DFT results

We ran r²SCAN on cubic Au1 Pd7 [Fm-3m] and found that its unit-cell volume (Z = 4) is 489.0 Å³. We ran r²SCAN on tetragonal Ge1 N4 Si1 Zn2 [I-4] and found that its unit-cell volume (16 atoms) is 172.2 Å³ and its volume per atom is 10.76 Å³. When monoclinic Li5 N1 [C2/m] is calculated with r²SCAN, the unit-cell volume is 387.8 Å³, the number of atoms in the cell is 24 and the volume per atom is 16.16 Å³. When monoclinic Ga1 In1 N2 [Cm] is calculated with GFN1-xTB (tight binding), the unit-cell volume is 356.9 Å³ and the number of atoms in the cell is 24. When tetragonal Cu1 Lu1 Y2 [P4/mmm] is calculated with SCAN, the unit-cell volume (Z = 1) is 103.0 Å³ and the volume per atom is 25.74 Å³. We ran PET-OMAD-S (machine-learned potential) on orthorhombic Mo1 Ta1 W1 [Fmm2] and found that its unit-cell volume (Z = 4) is 193.7 Å³. When hexagonal lithium peroxide (LiO) [P-6m2] is calculated with SG4, the unit-cell volume (4 atoms) is 32.98 Å³. We ran Stillinger-Weber (force field) on orthorhombic Cd4 Hg1 Se2 Te3 [Imm2] and found that its unit-cell volume (20 atoms) is 627.3 Å³. When rhombohedral As3 Ga7 N1 P3 [R3m] is calculated with GFN1-xTB (tight binding), the unit-cell volume (hexagonal axes) is 913.3 Å³ and the number of atoms in the cell is 42. When tetragonal zirconium silicon selenide (ZrSiSe) [P4/nmm] is calculated with GGA-PBE, the unit-cell volume (Z = 2) is 113.0 Å³. When cubic O3 Te1 Zn4 [P-43m] is calculated with MACE-MPA-0 (machine-learned potential), the unit-cell volume is 123.3 Å³ and the number of formula units Z is 1. When tetragonal Ag2 La1 Li4 [I4/mmm] is calculated with vdW-DF-C09, the unit-cell volume is 259.1 Å³, the number of formula units Z is 2 and the volume per atom is 18.51 Å³. We ran HSE on tetragonal Pd1 Si2 Ti2 [P4/mbm] and found that its unit-cell volume is 145.7 Å³ and its number of formula units Z is 2. When tetragonal Pd6 Sn1 Zr1 [P4/mmm] is calculated with r²SCAN, the unit-cell volume (Z = 1) is 128.1 Å³ and the volume per atom is 16.01 Å³. When hexagonal Co3 Ge2 Hf3 Si1 [P-6] is calculated with GGA-PBEsol, the unit-cell volume is 130.8 Å³ and the number of atoms in the cell is 9. We ran BEEF-vdW on orthorhombic Cs2 Mg1 Si1 [Cmcm] and found that its unit-cell volume (Z = 4) is 706.0 Å³. When trigonal Ag3 Hg2 O2 Sc1 [P-3m1] is calculated with r²SCAN, the unit-cell volume is 134.5 Å³ and the number of formula units Z is 1. We ran PET-MAD-S 1.6 (machine-learned potential) on LiMg2Sn [Cm] (remark: doubtful: it relaxed to a cell whose proportions differ from the given one's by over 8%) and found that its unit-cell volume is 174.5 Å³ and its number of atoms in the cell is 8. We ran HSE on monoclinic Bi1 In4 O12 Sb3 [Pm] and found that its unit-cell volume (20 atoms) is 269.6 Å³. We ran r²SCAN+rVV10 on tetragonal Ir1 O7 V2 [I4/mcm] and found that its unit-cell volume (40 atoms) is 478.0 Å³. We ran r²SCAN+rVV10 on orthorhombic Li1 Mg1 O4 V1 [Cmcm] and found that its unit-cell volume (28 atoms) is 296.5 Å³. We ran r²SCAN on IrInSi3P4 [P1] and found that its unit-cell volume is 162.1 Å³ and its number of atoms in the cell is 9. When hexagonal sodium telluride (Na2Te) [P6_3/mmc] is calculated with HSE06+D3, the unit-cell volume is 178.4 Å³ and the number of formula units Z is 2. We ran r²SCAN on monoclinic La2 Ni4 Sc1 Th1 [Pm] and found that its unit-cell volume is 164.9 Å³, its number of atoms in the cell is 8 and its volume per atom is 20.61 Å³.